C15H15O2RuS (space group P-1, triclinic) / r2SCAN+rVV10 / ΔE_hull: 181 meV/atom / cohesive energy of the solid: 5.03 eV atom⁻¹ / ρ_calc: 1.80 g cm⁻³
CsP (space group P2_12_12_1, orthorhombic) / r2SCAN+rVV10 / ΔE_hull: 15 meV/atom / cohesive energy of the solid: 2.74 eV atom⁻¹ / ρ_calc: 4.00 g cm⁻³